Simulation summary

With r²SCAN, we obtain for rhombohedral Gd7O12 (R-3) an average Gd vibrational frequency ωav of 123 1/cm and an average O vibrational frequency ωav of 343 1/cm.

With r2SCAN with spin–orbit coupling, we obtain for hole-type charge carriers in tetragonal ordered ZnGe0.5Si0.5N2 (I-4) a peak τ-scaled power factor σS²/τ at 300 K of 53 ×10¹⁰ W/(m K² s), a peak τ-scaled power factor σS²/τ at 600 K of 76 ×10¹⁰ W/(m K² s) and a peak τ-scaled power factor σS²/τ at 900 K of 80 ×10¹⁰ W/(m K² s).

With N12, we obtain for a neutral Au_{K} center in orthorhombic AuK2Sb (Cmcm) (vs. pure elements, 32 atoms/cell) (remark: doubtful: it includes the strain energy of another functional's geometry) a defect formation enthalpy ΔHf of 0.48 eV.

Calculations on rhombohedral Al7Zr6 (R-3m) with r²SCAN yield an imaginary part of the interband dielectric function at 0.5 eV of 69, an imaginary part of the interband dielectric function at 0.75 eV of 51, an imaginary part of the interband dielectric function at 1 eV of 42, an imaginary part of the interband dielectric function at 1.25 eV of 41, an imaginary part of the interband dielectric function at 1.5 eV of 35 and an imaginary part of the interband dielectric function at 2 eV of 26.

With r2SCAN+U, we obtain for triclinic PtFeLa2O6 (P-1) a formation energy relative to the convex hull of 82 meV per atom, a ρ of 8.15 g/cc and a formation energy with SOC of -2.515 eV per atom.

With HSE, we obtain for the F_{O}–P_{Si} center in hafnon (HfSiO4) (remark: some electrons of F_O–P_Si(-6) may be the host's own; F_O–P_Si(-6) may not be converged; the host may rearrange around F_O–P_Si(-6)) a transition level (6−/4−) above Ev of 6.95 eV and a transition level (6−/4−) below Ec of 0.29 eV.

Calculations on triclinic C14H16N8O4Pt (P-1) with r2SCAN+rVV10 yield a N 2p orbital occupancy per atom of 3.2, a centroid of the occupied N 2p PDOS (E_VBM = 0) of -4.96 eV, a H 1s orbital occupancy per atom of 0.7 and a centroid of the occupied H 1s PDOS (E_VBM = 0) of -5.63 eV.

With SCAN+rVV10, we obtain for tetragonal Hf2Sr3S7 (I4/mmm) (cell parameters taken from Ba3Hf2S7) a reciprocal of the direction-averaged inverse hole effective mass of 0.793 mₑ.

Calculations on orthorhombic CdTl2KBr5 (Cmc21) with r2SCAN+rVV10 yield a ⟨q_Bader⟩(K) of 0.83 e, a ⟨q_Bader⟩(Tl) of 0.69 e, a ⟨q_Bader⟩(Cd) of 1.10 e and a ⟨q_Bader⟩(Br) of -0.66 e.

With r2SCAN with spin–orbit coupling, we obtain for rhombohedral NbRb3Te3Se (R3m) a valence-band ΔSO of 0.32 eV, a spin-orbit-induced spin splitting in the valence band of 0.00 meV and a spin splitting ΔCB of 0.00 meV.

With vdW-DF-cx, we obtain for monoclinic MnBa2B2O6 (C2/m) (ferromagnetic configuration) (remark: doubtful) a reciprocal of the direction-averaged inverse hole effective mass of 1.919 mₑ.

Calculations on Sb on Ge's site in Ag2BeGeSe4 (I-4) (in the growth that favours it most) with r2SCAN with HSE06 band edges yield a formation energy ΔEf with the Fermi level at the center of the bandgap of 0.92 eV.

With r²SCAN, we obtain for Sc2VRu5B2 (P4/mbm) a ⟨ε2^inter⟩ (800–2500 nm) of 34.

Calculations on BaSi2O2N2 (Pbcn) with r²SCAN yield a main component Vzz of the EFG tensor at Ba of 11.0 ×10²¹ V/m², an asymmetry parameter of the electric field gradient at Ba of 0.64, a Ba quadrupolar coupling magnitude of 63.0 MHz, a highest NQR transition frequency for Ba of 33.6 MHz, a main component Vzz of the EFG tensor at Si of -2.00 ×10²¹ V/m² and an asymmetry parameter of the electric field gradient at Si of 0.46.

With HSE, we obtain for F on Se's site in cristobalite-like GeSe2 (I-42d) a donor level (0/+) above Ev of 1.09 eV, a donor level (0/+) below Ec of 1.37 eV, an acceptor level (−/0) above Ev of 1.28 eV and an acceptor level (−/0) below Ec of 1.18 eV.

With r²SCAN, we obtain for the (100) orthorhombic BeK2F4 surface (Pnma) (K (out of KF) termination above F (out of KF), K, 3 F, Be, Be, 3 F, K, KF, KF and K) a filled surface-state level above Ev of 0.19 eV and an average surface stress (fxx + fyy)/2 (positive in tension) of 0.4 N/m.

With r2SCAN+D3(BJ)-ATM, we obtain for orthorhombic Bi4TeSO12 (C222) a static εr of 49.2.

Calculations on Ti3Se2S4 (P3m1) with r2SCAN+rVV10 yield a volume-specific absorption cross-section σ_abs/V of a small sphere in H₂O (400–700 nm) of 16 μm²/μm³ and a volume-specific absorption cross-section σ_abs/V of a small sphere in H₂O (700–1350 nm) of 3.4 μm²/μm³.

With r2SCAN with HSE06 band edges, we obtain for a Cu_{i} center in t-ZrO2 (remark: further charges may be stable) a triple donor level (2+/3+) above Ev of 1.46 eV, a triple donor level (2+/3+) below Ec of 4.25 eV, a double donor level (+/2+) above Ev of 2.23 eV, a double donor level (+/2+) below Ec of 3.47 eV, a transition level (−/+) above Ev of 5.02 eV and a transition level (−/+) below Ec of 0.68 eV.

With HSE, we obtain for Sn substituting for Si at the β-Si3N4/Si(111) interface (areal density 1.95 × 10¹⁴ cm⁻²) (remark: a nearly equal site gives another shift; an idealized interface; this method failed its lab check) an interfacial segregation energy (Si bulk reference) of -0.42 eV, a segregation energy relative to bulk β-Si3N4 of -3.78 eV, a ΔE(Si → β-Si3N4) for the dopant, bulk to bulk of 3.36 eV and an electron potential energy step due to the dopant, Si3N4 side minus Si side of 0.00 eV.

Calculations on orthorhombic MnCoO4 (Pmc21) (at T = 300 K) with r2SCAN+U+rVV10 yield a phonon thermal conductivity of 120 W m-1 K-1, a lattice thermal conductivity without isotope scattering of 120 W m-1 K-1, a lattice thermal conductivity κL for 100 nm grains of 56 W m-1 K-1, a lattice thermal diffusivity of 42 mm²/s, a ρc_v of 2.78 MJ/(m³ K) and an anharmonic phonon linewidth as a percentage of phonon frequency (weighted by heat capacity) of 0.32.

Calculations on hexagonal CrMnP2 (P63/mmc) with HSE (remark: doubtful) yield a single-crystal elastic constant C44 of 39.39 GPa, a ν_VRH of 0.323, a polycrystalline P-wave velocity of 5.531 km s⁻¹, a shear sound speed (polycrystalline) of 2.831 km s⁻¹ and a Debye temperature (elastic) of 375.1 K.

Calculations on hole-type charge carriers in monoclinic SnTiZr2O8 (P2) with r2SCAN with spin–orbit coupling yield a 600 K Seebeck coefficient when doped to 1e+18 carriers per cubic centimeter of 820 μV K⁻¹, a 600 K Seebeck coefficient when doped to 1e+19 carriers per cubic centimeter of 622 μV K⁻¹, a 600 K Seebeck coefficient when doped to 1e+20 carriers per cubic centimeter of 424 μV K⁻¹ and a 600 K Seebeck coefficient when doped to 1e+21 carriers per cubic centimeter of 231 μV K⁻¹.

With r²SCAN, we obtain for cubic SnPtZr6 (Pm-3) a formation energy from the elements of -0.51 eV per atom.